First-principles data

CsHgIBr2 (Pmm2) by r²SCAN+rVV10 → pressure dependence of the mean index of refraction d⟨n⟩/dP 64.37 10⁻³ per GPa, max. stress optical coefficient (SOC) 88.2 per TPa, max. AOFM for longitudinal acoustic waves 192.21 10⁻¹⁵ s³/kg, highest value of the Brillouin figure n⁷p²/(ρv) 1691.8 10⁻⁹ m² s/kg
defect chalcopyrite CdAl2Te4 (I-4) by r²SCAN+rVV10 → pressure dependence of the mean index of refraction d⟨n⟩/dP 27.11 10⁻³ per GPa, max. stress optical coefficient (SOC) 43.1 per TPa, max. AOFM for longitudinal acoustic waves 34.74 10⁻¹⁵ s³/kg, highest value of the Brillouin figure n⁷p²/(ρv) 900 10⁻⁹ m² s/kg
ramsdellite titanium dioxide (Pnma) by r²SCAN+rVV10 → pressure dependence of the mean index of refraction d⟨n⟩/dP 6.87 10⁻³ per GPa, max. stress optical coefficient (SOC) 22.7 per TPa, max. AOFM for longitudinal acoustic waves 11.51 10⁻¹⁵ s³/kg, highest value of the Brillouin figure n⁷p²/(ρv) 738.1 10⁻⁹ m² s/kg
RaSrNH (R-3m) by r²SCAN+rVV10 → pressure dependence of the mean index of refraction d⟨n⟩/dP 26.74 10⁻³ per GPa, max. stress optical coefficient (SOC) 35.25 per TPa, max. AOFM for longitudinal acoustic waves 73.3 10⁻¹⁵ s³/kg, highest value of the Brillouin figure n⁷p²/(ρv) 1048.4 10⁻⁹ m² s/kg
Li3SbS4 (Pmn21) by r²SCAN+rVV10 → pressure dependence of the mean index of refraction d⟨n⟩/dP 20.63 10⁻³ per GPa, max. stress optical coefficient (SOC) 10.98 per TPa, max. AOFM for longitudinal acoustic waves 14.4 10⁻¹⁵ s³/kg, highest value of the Brillouin figure n⁷p²/(ρv) 403 10⁻⁹ m² s/kg
K2PtH6 (potassium hexahydridoplatinate) (Fm-3m) by r²SCAN+rVV10 → pressure dependence of the mean index of refraction d⟨n⟩/dP 21.40 10⁻³ per GPa, max. stress optical coefficient (SOC) 7.53 per TPa, max. AOFM for longitudinal acoustic waves 10.46 10⁻¹⁵ s³/kg, highest value of the Brillouin figure n⁷p²/(ρv) 114 10⁻⁹ m² s/kg
NaHF2 (sodium hydrogen difluoride) (R-3m) by r²SCAN+rVV10 → pressure dependence of the mean index of refraction d⟨n⟩/dP 4.70 10⁻³ per GPa, max. AOFM for longitudinal acoustic waves 0.68 10⁻¹⁵ s³/kg, highest value of the Brillouin figure n⁷p²/(ρv) 33.7 10⁻⁹ m² s/kg
RbCu3Br2Cl2 (C2) by r²SCAN → pressure dependence of the mean index of refraction d⟨n⟩/dP 68.57 10⁻³ per GPa, max. AOFM for longitudinal acoustic waves 122.87 10⁻¹⁵ s³/kg, highest value of the Brillouin figure n⁷p²/(ρv) 1004.2 10⁻⁹ m² s/kg
BaSr3H4I4 (Pmm2) by r²SCAN+rVV10 → pressure dependence of the mean index of refraction d⟨n⟩/dP 43.14 10⁻³ per GPa, max. stress optical coefficient (SOC) 26.45 per TPa
K3Cu3P2 (R-3m) by r²SCAN+rVV10 → pressure dependence of the mean index of refraction d⟨n⟩/dP 44.56 10⁻³ per GPa, max. stress optical coefficient (SOC) 103.82 per TPa, max. AOFM for longitudinal acoustic waves 188.9 10⁻¹⁵ s³/kg, highest value of the Brillouin figure n⁷p²/(ρv) 1785 10⁻⁹ m² s/kg
alpha-thallium tellurite by r²SCAN+rVV10 → pressure dependence of the mean index of refraction d⟨n⟩/dP 71.13 10⁻³ per GPa, max. stress optical coefficient (SOC) 55.38 per TPa, max. AOFM for longitudinal acoustic waves 377.79 10⁻¹⁵ s³/kg, highest value of the Brillouin figure n⁷p²/(ρv) 1721 10⁻⁹ m² s/kg
LiCdPS4 (I-4) by r²SCAN+rVV10 → pressure dependence of the mean index of refraction d⟨n⟩/dP 21.25 10⁻³ per GPa, max. stress optical coefficient (SOC) 55.89 per TPa, max. AOFM for longitudinal acoustic waves 24.7 10⁻¹⁵ s³/kg, highest value of the Brillouin figure n⁷p²/(ρv) 710 10⁻⁹ m² s/kg